First-principles data

r2SCAN meta-GGA run on BiPt5Mg (space group No. 123) finished: energy above the convex hull = 44 meV atom⁻¹, cohesion energy = 5.03 eV/atom, N(E_F) = 0.43 per eV per atom, Sommerfeld parameter γ from the bare DOS at E_F = 7.14 mJ/(mol K²), crystal density = 16.3 g/cm^3, spin-orbit-corrected formation energy per atom = -0.338 eV/atom
r2SCAN meta-GGA run on Ag9In4 with Au substituted for 11 of the 36 Ag atoms and Sn for 3 of the 16 In atoms finished: reaction volume change ΔV/V_0 (elements → compound) = -5.53 %, formation enthalpy = -0.105 eV/atom, E_hull (compound itself excluded from the hull) = 0.037 eV/atom
r2SCAN meta-GGA run on UAg4Se5 (space group No. 87) finished: energy above the convex hull = 23 meV atom⁻¹, cohesion energy = 3.51 eV/atom, N(E_F) = 0.32 per eV per atom, Sommerfeld parameter γ from the bare DOS at E_F = 7.4 mJ/(mol K²), crystal density = 7.91 g/cm^3, spin-orbit-corrected formation energy per atom = -0.560 eV/atom
r2SCAN meta-GGA run on NiMg11La (space group No. 12) finished: energy above the convex hull = 33 meV atom⁻¹, cohesion energy = 2.17 eV/atom, N(E_F) = 0.51 per eV per atom, Sommerfeld parameter γ from the bare DOS at E_F = 15.5 mJ/(mol K²), crystal density = 2.64 g/cm^3
PBEsol+DMFT run on Mn2MoMgB4 (space group No. 47) finished: Sommerfeld parameter γ = 19.440 mJ/(mol K²)
PBEsol+DMFT run on LiMoTa2 (space group No. 123) finished: Sommerfeld parameter γ = 7.744 mJ/(mol K²)
r2SCAN meta-GGA run on Mo2W3Ta2 (space group No. 12) finished: energy above the convex hull = 33 meV atom⁻¹, cohesion energy = 7.40 eV/atom, N(E_F) = 0.44 per eV per atom, Sommerfeld parameter γ from the bare DOS at E_F = 7.21 mJ/(mol K²), crystal density = 16.07 g/cm^3, spin-orbit-corrected formation energy per atom = -0.107 eV/atom
r2SCAN meta-GGA run on Pd3AgO6 (space group No. 65) finished: energy above the convex hull = 0.0 meV atom⁻¹, cohesion energy = 3.71 eV/atom, N(E_F) = 0.20 per eV per atom, Sommerfeld parameter γ from the bare DOS at E_F = 4.8 mJ/(mol K²), crystal density = 7.60 g/cm^3
GGA-PBEsol run on PtSnGe (space group No. 216) finished: softest optical mode frequency at q = 0 (negative if unstable) = 139.0 cm^-1, coefficient of linear expansion at 300 K averaged over the three principal axes = 11.61 ppm/°C, Grüneisen parameter at 300 K = 2.047, C_p(300 K) = 74.85 J/(mol K), absolute entropy at 298.15 K = 124.62 J/(mol K)
r2SCAN meta-GGA run on HoPt2In (space group P63/mmc) finished: S_vib at 50 K = 29.2 J/(mol K), S_vib at 100 K = 76.4 J/(mol K), S_vib at 200 K = 138.4 J/(mol K), S_vib at 298 K = 176.8 J/(mol K), S_vib at 600 K = 245.6 J/(mol K), S_vib at 1000 K = 296.4 J/(mol K)
PBEsol+DMFT run on Z phase (CrNbN), [100]–[001] shear strain: +4.5% finished: Sommerfeld parameter γ = 3.312 mJ/(mol K²)
r2SCAN+U+rVV10, harmonic, at constant volume run on CuLiO2 (space group No. 12) finished: phonon heat capacity at 298 K in the harmonic approximation (r2SCAN+U) = 74.8 J/(mol K)
r2SCAN+U run on Mn2CoSiO4 (space group No. 8) finished: S_vib at 50 K = 13.6 J/(mol K), S_vib at 100 K = 48.0 J/(mol K), S_vib at 200 K = 117.6 J/(mol K), S_vib at 298 K = 173.6 J/(mol K), S_vib at 600 K = 292.0 J/(mol K), S_vib at 1000 K = 388.8 J/(mol K)
PBEsol+DMFT run on Co8Fe (space group No. 139) finished: Sommerfeld parameter γ = 105.30 mJ/(mol K²)
PBEsol+DMFT at 600 K with a fixed double counting run on ZnNbTi2 (space group No. 216), double counting: fixed, bands: pbesol, kelvin: 600 finished: magnetic-ion contribution to the states at the poorer edge of the DMFT gap (0 if there is no gap or a wide band sets it) = 0.00 %, electronic heat capacity coefficient by DMFT = 21.48 mJ/(mol K²)
r2SCAN meta-GGA run on Bi3AuO7 (space group C2221) finished: energy above the convex hull = 115 meV atom⁻¹, cohesion energy = 3.58 eV/atom, N(E_F) = 0.15 per eV per atom, Sommerfeld parameter γ from the bare DOS at E_F = 3.8 mJ/(mol K²), crystal density = 9.73 g/cm^3, spin-orbit-corrected formation energy per atom = -0.719 eV/atom
r2SCAN meta-GGA run on SmLiO2 (space group No. 14) finished: S_vib at 50 K = 4.4 J/(mol K), S_vib at 100 K = 18.4 J/(mol K), S_vib at 200 K = 50.4 J/(mol K), S_vib at 298 K = 79.2 J/(mol K), S_vib at 600 K = 140.0 J/(mol K), S_vib at 1000 K = 189.2 J/(mol K)
r2SCAN meta-GGA run on Ca2FeAuN (space group P4/mmm) finished: energy above the convex hull = 52 meV atom⁻¹, cohesion energy = 4.15 eV/atom, N(E_F) = 0.78 per eV per atom, Sommerfeld parameter γ from the bare DOS at E_F = 9.20 mJ/(mol K²), crystal density = 6.25 g/cm^3, spin-orbit-corrected formation energy per atom = -0.741 eV/atom
r2SCAN meta-GGA run on ZnAlAsS (space group R3m) finished: S_vib at 50 K = 10.8 J/(mol K), S_vib at 100 K = 34.8 J/(mol K), S_vib at 200 K = 79.6 J/(mol K), S_vib at 298 K = 113.2 J/(mol K), S_vib at 600 K = 178.8 J/(mol K), S_vib at 1000 K = 228.8 J/(mol K)
r2SCAN meta-GGA run on Ni4Fe3 (space group No. 71) finished: S_vib at 50 K = 9.1 J/(mol K), S_vib at 100 K = 48.3 J/(mol K), S_vib at 200 K = 132.3 J/(mol K), S_vib at 298 K = 193.9 J/(mol K), S_vib at 600 K = 310.8 J/(mol K), S_vib at 1000 K = 398.3 J/(mol K)
r2SCAN meta-GGA run on RhZr2B6 (space group No. 55) finished: energy above the convex hull = 40 meV atom⁻¹, cohesion energy = 6.76 eV/atom, N(E_F) = 0.21 per eV per atom, Sommerfeld parameter γ from the bare DOS at E_F = 4.41 mJ/(mol K²), crystal density = 6.61 g/cm^3
PBEsol+DMFT run on FePdNi2B2 (space group Fmm2) (remark: not the ground state) finished: Sommerfeld parameter γ = 22.368 mJ/(mol K²)
r2SCAN meta-GGA run on Al14Mg13 (space group No. 229) finished: energy above the convex hull = 101 meV atom⁻¹, cohesion energy = 2.60 eV/atom, N(E_F) = 0.35 per eV per atom, Sommerfeld parameter γ from the bare DOS at E_F = 22.1 mJ/(mol K²), crystal density = 2.24 g/cm^3
PBEsol+DMFT run on InPdPt (space group No. 12), [010]–[001] shear strain: +5.4% finished: Sommerfeld parameter γ = 2.265 mJ/(mol K²)